{"compound": "Cu2HfTe2Se", "space_group": "C2/m", "method": "r2SCAN", "mean phonon frequency (Cu) [cm-1]": 131, "mean phonon frequency (Hf) [cm-1]": 114, "mean phonon frequency (Te) [cm-1]": 121, "mean phonon frequency (Se) [cm-1]": 155}
{"compound": "6H-perovskite Ba3YIr2O9", "method": "r2SCAN", "mean phonon frequency (Ba) [cm-1]": 87, "mean phonon frequency (Y) [cm-1]": 208, "mean phonon frequency (Ir) [cm-1]": 205, "mean phonon frequency (O) [cm-1]": 389}
{"compound": "Mg2InPN4", "space_group": "Pmn21", "method": "r2SCAN", "mean phonon frequency (Mg) [cm-1]": 344, "mean phonon frequency (In) [cm-1]": 159, "mean phonon frequency (P) [cm-1]": 547, "mean phonon frequency (N) [cm-1]": 588}
{"compound": "monoclinic SnSiS3", "space_group": "P21/c", "method": "r2SCAN+rVV10", "mean phonon frequency (Sn) [cm-1]": 83, "mean phonon frequency (Si) [cm-1]": 385, "mean phonon frequency (S) [cm-1]": 246}